Calculated properties

HSE06 gives Pd2 Sr1 Zn1 (R3̄m, No. 166) a volume of the unit cell (hexagonal axes, 12 atoms) of 264.5 Å³ and a volume per atom of 22.04 Å³.

r²SCAN+rVV10 predicts that YMgZn17 (R3m) has a volume of the unit cell (hexagonal axes, 57 atoms) of 863.0 Å³.

r²SCAN+rVV10 predicts that Ag1 Cu1 Te3 Th1 (Cmcm, No. 63) has a volume of the unit cell of 632.4 Å³, a number of formula units Z of 4 and a volume per atom of 26.35 Å³.

r2SCAN gives Ni1 Ta1 (Pmma, No. 51) a volume of the unit cell (4 atoms) of 56.21 Å³.

PET-OMat-S (machine-learned potential) predicts that Cr1 Fe4 V1 (F4̄3m, No. 216) has a volume of the unit cell (24 atoms) of 281.3 Å³ and a volume per atom of 11.72 Å³.

PET-OMat-S+D3(BJ) (machine-learned potential) predicts that Ge1 O4 Si1 (Cmmm, No. 65) has a volume of the unit cell of 104.6 Å³ and a number of formula units Z of 2.

PBEsol predicts that MgCdTe2 (P-4m2) has a volume of the unit cell of 135.2 Å³, a number of formula units Z of 1 and a volume per atom of 33.79 Å³.

MACE-MPA-0 (machine-learned potential) predicts that Ni9Hf7Ti2 (Cm) has a volume of the unit cell (Z = 2) of 565.3 Å³.

HSE06+D3 gives Al2 C1 O5 (P1̄, No. 2) a volume of the unit cell (80 atoms) of 886.4 Å³.

B3LYP predicts that Al8 Ga3 P12 Y1 (P1, No. 1) has a volume of the unit cell of 524.6 Å³, a number of atoms in the cell of 24 and a volume per atom of 21.86 Å³.

HSE06 predicts that LiCoNiGe (F-43m) has a volume of the unit cell of 171.3 Å³, a number of atoms in the cell of 16 and a volume per atom of 10.71 Å³.

MACE-MPA-0 (machine-learned potential) gives C2 Fe1 Mn7 (P4/mmm, No. 123) a volume of the unit cell of 107.4 Å³ and a number of atoms in the cell of 10.

r2SCAN gives RhZn5 (Immm) a volume of the unit cell (Z = 2) of 162.7 Å³.

r2SCAN predicts that Al1 Ga1 Pt1 (F4̄3m, No. 216) has a volume of the unit cell (12 atoms) of 206.9 Å³.

PET-MAD-S 1.6 (machine-learned potential) predicts that PdPtCu2O4 (P2/m) has a volume of the unit cell (8 atoms) of 89.48 Å³.

PBEsol gives Ge9 Si1 Sn2 (P3m1, No. 156) a volume of the unit cell (12 atoms) of 293.9 Å³.

HSE06 gives Mg2SnZnO4 (P2/m) a volume of the unit cell of 91.31 Å³ and a number of atoms in the cell of 8.

r2SCAN predicts that ordered Ta₀.₄Nb₀.₆P (Immm, No. 71) has a volume of the unit cell of 327.1 Å³ and a number of atoms in the cell of 20.

r2SCAN gives ordered Ti₂As₀.₅Sb₀.₅Bi (P2/m, No. 10) a volume of the unit cell (8 atoms) of 171.8 Å³.

r2SCAN gives A15 Nb₃Pt (Pm3̄n, No. 223) a volume of the unit cell of 138.1 Å³ and a number of atoms in the cell of 8.

r²SCAN+rVV10 gives Cl6 Cu1 K2 Ni1 (P2₁/c, No. 14) a volume of the unit cell (Z = 2) of 439.6 Å³.

r²SCAN+D3(BJ) gives Ga1 V2 (I4/mmm, No. 139) a volume of the unit cell (Z = 2) of 80.62 Å³.

r2SCAN gives Cs1 K1 O4 P2 (C2, No. 5) a volume of the unit cell of 303.7 Å³ and a number of formula units Z of 2.

r²SCAN+rVV10 predicts that Cu3 S4 V1 (I4̄2m, No. 121) has a volume of the unit cell of 280.2 Å³ and a number of formula units Z of 2.